Calculated properties

Formula & Method & Result \\
\hline
F-43m ZnSe(110) grown on P4$_{1}$2$_{1}$2 SiO$_{2}$(100) & r2SCAN+rVV10 with HSE06 band edges & valence band offset (ZnSe relative to SiO$_{2}$) 2.32 eV; conduction band offset (ZnSe relative to SiO$_{2}$) -2.89 eV \\
F-43m InP(110) grown on P4$_{2}$/mnm GeO$_{2}$(110) & r2SCAN+rVV10 with HSE06 band edges & valence band offset (InP relative to GeO$_{2}$) 2.32 eV; conduction band offset (InP relative to GeO$_{2}$) -0.0487 eV \\
P2$_{1}$/c Bi$_{2}$O$_{3}$(11-1) grown on P-3m1 MgBr$_{2}$(0001) & r2SCAN+rVV10 with HSE06 band edges & valence band offset (Bi$_{2}$O$_{3}$ relative to MgBr$_{2}$) 2.25 eV \\
Cmce P(010) on P4/ncc Sr3SiO5(101) & r2SCAN+rVV10 with HSE06 band edges & valence band offset (P relative to Sr$_{3}$SiO$_{5}$) 2.76 eV; conduction band offset (P relative to Sr$_{3}$SiO$_{5}$) -2.46 eV \\